r2SCAN+rVV10 run on C11H6Li2N6O in Ima2 finished: electron DOS effective mass = 5.2 m_e, conduction band effective density of states N_c at 300 K = 3e+20 cm^-3, energy distance from the lowest conduction band to the next = 0.30 eV, hole effective mass = 41 m_e, hole DOS effective mass = 20 m_e, effective density of states in the valence band at 300 K = 2.2e+21 cm^-3
MACE-MPA-0 (machine-learned potential) run on CsTaO3 in R-3 finished: wavenumber of the lowest-lying optical phonon at the Brillouin zone centre (negative if imaginary) = 53.05 cm^-1
HSE06 run on Mn2NiSn in P4/mmm finished: wavenumber of the lowest-lying optical phonon at the Brillouin zone centre (negative if imaginary) = 91.92 cm^-1
vdW-DF-cx run on Co2PtPdSi2 in P4mm, under uniaxial strain of +0.75% in the [110] direction finished: electronic DOS in a window of about ±0.2 eV centered on the Fermi energy = 0.779 states/eV per atom, strain-induced change in total energy = 0.523 meV per atom, uniaxial stress (tension positive) = 1.755 GPa
PBEsol run on SiGe4C in P3m1, +2.25% uniaxial strain along [1-100] finished: calculated band gap = 0.00 eV
r2SCAN+rVV10 run on Ba2ScSbO3 (100) surface in P4/nmm finished: specific surface energy = 0.63 J/m²
r2SCAN run on C54 TiGe2 in Fddd, (001) in-plane biaxial strain of -1% finished: wavenumber of the lowest-lying optical phonon at the Brillouin zone centre (negative if imaginary) = 101.3 cm^-1
r2SCAN+rVV10 run on TiO2(112) [I4_1/amd] with a fcc Co(100) overlayer finished: smallest cross-interface atomic separation = 1.94 Å, interface dipole = -0.882 eV
EV93 run on PdSiS3 in C2/m finished: calculated band gap = 1.24 eV
r2SCAN with HSE06 band edges run on Ni3Ge/6H-SiC(0001) metal-semiconductor junction (remark: this method failed its lab check) finished: n-type barrier height = 1.03 eV, p-type barrier height = 1.88 eV
r2SCAN+rVV10 run on tetragonal WO3(001) with a C15 NdPt2(100) overlayer (remark: this method failed a lab check: work of separation) finished: W_sep = 2.71 J/m²
optB88-vdW run on TaRh2B4 in Immm finished: electronic DOS in a window of about ±0.2 eV centered on the Fermi energy = 0.240 states/eV per atom